First-principles data

Ba3Zr2O7 (I4/mmm)
functional: r²SCAN
net moment: 0.00 μB/formula unit

KCuH2 (I4/mcm)
functional: r2SCAN+rVV10
magnetic moment: 0.00 μB/formula unit

Sr2BiIrO6 (P21/c)
functional: r²SCAN
total magnetic moment: 0.00 μB/formula unit

zirconium dichloride (C2/m)
functional: r2SCAN+D4
total spin moment per formula unit: 0.2 μB